Calculated properties

We ran r2SCAN+rVV10 on an AgGaSe2(101)/CdGeAs2(101) heterostructure, fit 2 (remark: this method missed its lab check) and found that its barrier height for holes going from AgGaSe2 to CdGeAs2 is -0.85 eV and its barrier height for electrons going from CdGeAs2 to AgGaSe2 is -0.15 eV. We ran r2SCAN+rVV10 with HSE06 band edges on a CeO2(110)/Cs2PtC2(10-10) heterostructure and found that its barrier height for holes going from CeO2 to Cs2PtC2 is -2.75 eV and its barrier height for electrons going from Cs2PtC2 to CeO2 is -0.79 eV. When a BaF2(110)/Te(10-10) heterostructure, fit 2 is calculated with r2SCAN+rVV10 with HSE06 band edges, the barrier height for holes going from BaF2 to Te is -4.07 eV and the barrier height for electrons going from Te to BaF2 is 4.35 eV. When F-43m ErNiSb(110) on P42/mnm TiO2(110) is calculated with r2SCAN+rVV10 with HSE06 band edges (remark: 4f levels left out), the barrier height for holes going from ErNiSb to TiO2 is 3.07 eV and the barrier height for electrons going from TiO2 to ErNiSb is 0.0899 eV.